triclinic Re2Te3Se in P-1
functional: r2SCAN+rVV10
zz component of the Se electric-field-gradient tensor in its principal axis system: -10.6 ×10²¹ V/m²
(V_xx − V_yy)/V_zz at the Se site: 0.08

La5Bi4As in I4/mmm
functional: r2SCAN+rVV10
zz component of the As electric-field-gradient tensor in its principal axis system: -4.05 ×10²¹ V/m²
(V_xx − V_yy)/V_zz at the As site: 0.00
As quadrupolar coupling magnitude: 30.5 MHz
frequency of the uppermost As NQR line: 15.2 MHz

Nb4Ru5In in P4/mmm
functional: DFT (r2SCAN)
zz component of the In electric-field-gradient tensor in its principal axis system: -4.82 ×10²¹ V/m²
(V_xx − V_yy)/V_zz at the In site: 0.00
In quadrupolar coupling magnitude: 89.9 MHz
frequency of the uppermost In NQR line: 15.0 MHz

Hf2NbZn6 in P6/mmm
functional: DFT (r2SCAN)
zz component of the Hf electric-field-gradient tensor in its principal axis system: -35.9 ×10²¹ V/m²
(V_xx − V_yy)/V_zz at the Hf site: 0.00
Hf quadrupolar coupling magnitude: 2923 MHz
frequency of the uppermost Hf NQR line: 626 MHz
zz component of the Nb electric-field-gradient tensor in its principal axis system: -14.9 ×10²¹ V/m²
(V_xx − V_yy)/V_zz at the Nb site: 0.00